When WMo2 in P-3m1 is calculated with r2SCAN, the ε′(633 nm) is 3.5 and the ε2 at 633 nm is 29.

We ran r2SCAN on Li2ZrN2 in P-3m1 (at 600 K) and found that its cubic force at classical thermal amplitudes (% of harmonic) is 18, its percent 4-phonon contribution to τ⁻¹ of heat-carrying phonons is 13 and its percent of lattice heat conduction due to interband phonon tunneling is 10.

We ran r²SCAN+rVV10 with HSE06 band edges on a Se antisite on the Cd site in ordered Mg₀.₄Cd₀.₆Se in I4̄m2, #119 (site 2a at 0 0 0) (remark: further charges may be stable) and found that its no. of unpaired electrons for defect charge +2 is 0.00, its no. of unpaired electrons for defect charge +1 is 1, its no. of unpaired electrons for defect charge 0 is 0.00 and its no. of unpaired electrons for defect charge -2 is 0.00.

We ran r2SCAN on LaBiS in P4/nmm and found that its high-energy cut-off of the phonon spectrum is 32 meV.

When Ba₈CuZnGa₂N₈ in Pmmm, #47 is calculated with optB86b-vdW, the cell volume per atom is 22.1 Å³ per atom.

When Y₃Pd in Cmcm, #63 is calculated with r2SCAN, the number of electrons in occupied 4d states per Y atom is 2.0, the occupied Y 4d band center relative to the Fermi level is -1.35 eV, the number of electrons in occupied 4d states per Pd atom is 9.2 and the occupied Pd 4d band center relative to the Fermi level is -3.58 eV.

We ran AM05 on Heusler Ni₂HfSn and found that its E_f is -0.55 eV atom⁻¹.

When Ba₂GdCmO₆ in Fm3̄m, #225 is calculated with r2SCAN, the electronic DOS at the Fermi energy is 0.16 per eV per atom.

When substitutional Ge on the Al site paired with substitutional Hf on the Al site in wurtzite aluminium nitride is calculated with r2SCAN, the metastable (+2/+1) thermodynamic transition level above the valence band edge is 3.52 eV and the metastable (+1/0) thermodynamic transition level above the valence band edge is 3.11 eV.

We ran r2SCAN on Ti₂VC₃ (103) in Immm, #71 and found that its E_surf is 1.54 J/m².

We ran r2SCAN on HgSc(CO₃)₂ in P1̄, #2 and found that its incompressibility is 80 GPa.

When electron carriers in barium indium niobate (Ba₂InNbO₆) in Fm3̄m, #225 is calculated with r²SCAN with spin–orbit coupling, the peak relaxation-time-normalized power factor at 300 K is 25 ×10¹⁰ W/(m K² s), the peak relaxation-time-normalized power factor at 600 K is 38 ×10¹⁰ W/(m K² s) and the peak relaxation-time-normalized power factor at 900 K is 42 ×10¹⁰ W/(m K² s).